Calculated properties

Calculations on α-molybdenum diboride [#191] (at a pressure of 8 GPa) with PET-MAD-S 1.6 (machine-learned potential) yield a wavenumber of the lowest-lying optical phonon at the Brillouin zone centre (negative if imaginary) of 343.7 cm^-1.

With PBE+rVV10L, we obtain for hcp Mg [P63/mmc] (+4.5% biaxial strain in the (10-10) plane) a wavenumber of the lowest-lying optical phonon at the Brillouin zone centre (negative if imaginary) of 98.88 cm^-1.

With DFT (PBE), we obtain for rhombohedral BaHgO<sub>2</sub> (barium mercury oxide) [#166] a wavenumber of the lowest-lying optical phonon at the Brillouin zone centre (negative if imaginary) of 72.70 cm^-1.

With r2SCAN meta-GGA, we obtain for tetragonal intermetallic Ru<sub>2</sub>RhPt [#99] a wavenumber of the lowest-lying optical phonon at the Brillouin zone centre (negative if imaginary) of 111.3 cm^-1.

With EAM (force field), we obtain for hexagonal close-packed ruthenium metal (at a pressure of 6 GPa) a wavenumber of the lowest-lying optical phonon at the Brillouin zone centre (negative if imaginary) of 149.1 cm^-1.

Calculations on tetragonal intermetallic TaPt<sub>2</sub>Al [#123] with DFT (PBEsol) yield a wavenumber of the lowest-lying optical phonon at the Brillouin zone centre (negative if imaginary) of 84.88 cm^-1.

With DFT (PBEsol), we obtain for tetragonal CsNaS (cesium sodium sulfide) [#129] (at a pressure of 0.5 GPa) a wavenumber of the lowest-lying optical phonon at the Brillouin zone centre (negative if imaginary) of 55.08 cm^-1, an average lattice thermal conductivity at 300 K of 1.537 W/(m·K), a lattice thermal conductivity perpendicular to the c axis at 300 K of 1.690 W/(m·K), a c-axis phonon thermal conductivity κ<sub>ph</sub> at T = 300 K of 1.231 W/(m·K) and a directionally averaged lattice thermal conductivity at 300 K without isotope scattering of 1.538 W/(m·K).

With r2SCAN meta-GGA, we obtain for cubic Ir<sub>2</sub>Sb (iridium antimonide) [#225] a wavenumber of the lowest-lying optical phonon at the Brillouin zone centre (negative if imaginary) of 156.2 cm^-1, a λ<sub>ep</sub> of 0.192 and an electron mean free path at 300 K of 24.10 nm.

With PET-OMAD-S (machine-learned potential), we obtain for K2Te [Fm-3m] a wavenumber of the lowest-lying optical phonon at the Brillouin zone centre (negative if imaginary) of 103.1 cm^-1.

With SevenNet-0 (machine-learned potential), we obtain for CsCl-type ruthenium aluminide (+1.6% biaxial strain parallel to (001)) a wavenumber of the lowest-lying optical phonon at the Brillouin zone centre (negative if imaginary) of 170.6 cm^-1.

With DFT (PBEsol), we obtain for rocksalt zirconium monocarbide (-1.5% biaxial strain parallel to (001)) a wavenumber of the lowest-lying optical phonon at the Brillouin zone centre (negative if imaginary) of 414.1 cm^-1, a basal-plane resistivity due to electron-phonon scattering at 300 K of 13.48 uOhm cm, a phonon-limited resistivity along the c axis at 300 K of 15.80 uOhm cm, a λ<sub>ep</sub> of 0.164 and an electron mean free path at 300 K of 24.69 nm. As measured, unstrained ZrC (Fm-3m) has a resistivity of 64 μΩ cm (ceramic, 293 K, sintered body). As measured, unstrained ZrC (cubic (A1), Fm-3m) has a resistivity of 42 μΩ cm.

With PET-OMat-S (machine-learned potential), we obtain for rhombohedral ScAl<sub>2</sub>GaN<sub>4</sub> (scandium aluminum gallium nitride) [#166] a wavenumber of the lowest-lying optical phonon at the Brillouin zone centre (negative if imaginary) of 117.2 cm^-1, an average lattice thermal conductivity at 300 K of 8.212 W/(m·K), a lattice thermal conductivity perpendicular to the c axis at 300 K of 9.902 W/(m·K), a c-axis phonon thermal conductivity κ<sub>ph</sub> at T = 300 K of 4.832 W/(m·K) and a directionally averaged lattice thermal conductivity at 300 K without isotope scattering of 8.230 W/(m·K).

Calculations on cubic intermetallic WMo<sub>2</sub>Ru [#225] with DFT (PBEsol) yield a wavenumber of the lowest-lying optical phonon at the Brillouin zone centre (negative if imaginary) of -56.47 cm^-1.

With PET-MAD-S 1.6 (machine-learned potential), we obtain for cubic intermetallic AuAgIn [#216] a wavenumber of the lowest-lying optical phonon at the Brillouin zone centre (negative if imaginary) of 105.5 cm^-1.

Calculations on AuTlTe2 [I-4m2] (-2.25% biaxial strain in the (001) plane) with MACE-MPA-0 (machine-learned potential) yield a wavenumber of the lowest-lying optical phonon at the Brillouin zone centre (negative if imaginary) of 25.80 cm^-1.

With DFT (PBEsol), we obtain for hexagonal C1 Si1 W2 [#187] a wavenumber of the lowest-lying optical phonon at the Brillouin zone centre (negative if imaginary) of 145.0 cm^-1, a basal-plane resistivity due to electron-phonon scattering at 300 K of 25.42 uOhm cm, a phonon-limited resistivity along the c axis at 300 K of 11.64 uOhm cm, a λ<sub>ep</sub> of 0.310 and an electron mean free path at 300 K of 8.769 nm.